First-principles data

r2SCAN meta-GGA predicts that Eu2H3I (P-3m1, trigonal) has an E_f of -1.00 eV per atom.
r²SCAN+rVV10 predicts that glassy Ge0.5Se0.38Te0.12 (remark: a learned potential made the glass; this method failed its lab check; its conductivities tend to be low) has a thermal conductivity (Allen-Feldman, 300 K) of 0.198 W/m-K and a thermal diffusivity (300 K) of 0.136 mm²/s.
GLLB-SC gives LiCoC4O4 (P-43m, cubic) (at p = 8 GPa) a computed band-gap energy of 6.53 eV.
r²SCAN with spin–orbit coupling gives HgCdS2 (Pna21) (remark: The undoped crystal's own electrons and holes change the coefficient by 10 μV/K or more up to 10¹⁹ per cm³ at 900 K, and the second set's often at heavier doping and lower temperature too. Those values hang on the gap, and on giving electrons and holes the same relaxation time. r2SCAN usually makes a gap too narrow. HSE06 gives these bands a gap of 1.33 eV) a thermoelectric power of the undoped crystal parallel to the a axis at 600 K of -476 μV/K, a thermoelectric power of the undoped crystal parallel to the a axis at 900 K of -308 μV/K, a thermoelectric power of the undoped crystal parallel to the b axis at 900 K of -312 μV/K, an undoped c-axis Seebeck coefficient at 600 K of -507 μV/K and an undoped c-axis Seebeck coefficient at 900 K of -325 μV/K.